With r2SCAN meta-GGA, we obtain for LiSi (P4/mmm) a net moment of 0.00 μB/formula unit.
Calculations on NiPt₂CoFe₂ (P4mm) with mTASK (remark: another spin order may be lower) yield a magnetic moment of 10.25 μB per formula unit.
Calculations on β-TaON (P21/c) with r²SCAN+rVV10 yield a net moment of 0.00 μB/formula unit.
With r2SCAN meta-GGA, we obtain for K3Li2AuF9 (C2/m) a total magnetic moment of 0.00 μB per formula unit.
With r2SCAN meta-GGA, we obtain for AlIn₃LiGeSb₃ (P1) a net moment of 0.00 μB/formula unit.
Calculations on Nb5Pt6Sn6 (C222) with DFT (PBE) yield a net moment per formula unit of 0.00 μB.
With HSEsol, we obtain for WGa₄Mg₃Ag₈F₂₈ (P1) a magnetic moment of 0.00 μB/formula unit.
Calculations on PbZrB₂O₆ (R32) with r2SCAN meta-GGA yield a net magnetic moment of 0.00 μB per formula unit.
With optB88-vdW, we obtain for MoNiCo₂O₆ (R3) (remark: another spin order may be lower) a magnetic moment of 3.96 μB per formula unit.
Calculations on ZnMn₂C (P6₃/mmc) with r2SCAN meta-GGA (remark: the magnetic order is undecided) yield a total magnetic moment per formula unit of 0.00 μB.
With r2SCAN meta-GGA, we obtain for CuPt₃Co₃ (Cm) (remark: another spin order may be lower) a net magnetic moment of 6.81 μB per formula unit.
With r2SCAN meta-GGA, we obtain for Mn8Ga2Al7Sn (P4/nmm) a total magnetic moment of 0.00 μB/formula unit.